{"compound": "Ca2GeMg2Si", "space_group": "P4mm", "system": "Si-on-Ge antisite (Si_Ge), in the growth that favours it most", "method": "r2SCAN with HSE06 band edges", "formation energy for E_F in the middle of the band gap [eV]": -0.09}
{"compound": "VP/4H-SiC(0001)", "method": "r²SCAN", "specific interface energy γ_i [J/m2]": 1.27}
{"compound": "SrBr2·H2O", "space_group": "Pnma", "method": "r²SCAN", "energy above hull (E_hull) [meV atom⁻¹]": 0.0, "cohesive energy [eV per atom]": 3.76, "density [g/cm^3]": 3.87}
{"compound": "Ti3Al0.75Si0.25C2", "space_group": "P63/mmc", "system": "random solid solution", "method": "r²SCAN", "ΔE_mix [meV atom⁻¹]": -0.3, "enthalpic interaction parameter [eV per shared site]": -0.011, "density [g/cm^3]": 4.32, "deviation from Vegard's law, (V − V_Vegard)/V_Vegard [%]": -0.1}
{"compound": "B6Lu2Ni3", "space_group": "Cmmm", "method": "r²SCAN", "occupation n_2p per B atom": 2.6, "occupied B 2p band center relative to the Fermi level [eV]": -4.51}
{"compound": "Au2Ca6S", "space_group": "P21/c", "method": "r²SCAN", "mean atomic volume [Å3/atom]": 30.6}
{"compound": "Y4MgV3O12", "space_group": "P-1", "method": "r2SCAN+U", "conduction-band density-of-states effective mass [m₀]": 9.0, "300 K effective density of conduction-band states N_C [cm⁻³]": 6.8e+20, "energy offset of the next same-spin conduction band [eV]": 0.00, "effective mass (holes) [m₀]": 14, "valence-band density-of-states effective mass [m₀]": 9.8, "effective valence band density of states (300 K) [cm⁻³]": 7.7e+20}
{"compound": "ClCuGa2Se3", "space_group": "Cm", "method": "r2SCAN+rVV10 shifted to the HSE06 gap", "calculated absorption onset relative to the band gap [eV]": 0.24, "direct absorption onset at α = 10 μm⁻¹ [eV]": 3.31, "linear absorption coefficient (direct transitions, 589 nm) [per μm]": 1.6, "theoretical maximum power conversion efficiency of a 0.5 μm thick solar cell from direct absorption [%]": 22.2}
{"compound": "Zr3Al3C5(0001) on top of Pd4Se(100)", "method": "r2SCAN+rVV10", "interface separation energy [J/m2]": 3.82, "shortest nearest-neighbour distance across the interface [Å]": 2.24, "ΔΦ (Zr3Al3C5 relative to Pd4Se) [eV]": -2.05}
{"compound": "Al2AsH3O7", "space_group": "C2/m", "method": "r²SCAN", "nearest-neighbour bond length d(H–O) [Å]": 0.97, "nearest-neighbour bond length d(As–O) [Å]": 1.67, "nearest-neighbour bond length d(Al–O) [Å]": 1.76}
{"compound": "Tl2(C2H2O4)(C2O4)", "space_group": "P21/c", "method": "r2SCAN+rVV10", "conduction-band density-of-states effective mass [m₀]": 2.4, "300 K effective density of conduction-band states N_C [cm⁻³]": 9.4e+19, "energy offset of the second conduction band from the first [eV]": 0.06, "effective mass (holes) [m₀]": 4.6, "valence-band density-of-states effective mass [m₀]": 6.3, "effective valence band density of states (300 K) [cm⁻³]": 3.9e+20}
{"compound": "Rb4S4V", "space_group": "P42/nmc", "method": "r2SCAN+rVV10 shifted to the HSE06 gap", "refractive index at 589 nm (E ⊥ c)": 2.06, "refractive index n_c at 589 nm": 2.13}